Simulation summary

With DFT-r2SCAN, we obtain for La3NiAl3Si2 (P-62m) a cell volume V (Z = 1) of 195.8 Å³.

Calculations on MoRh3Al2 (P4/mmm, tetragonal) with MACE-MPA-0 (machine-learned potential) yield a unit cell volume of 83.37 Å³ and a number of formula units Z of 1.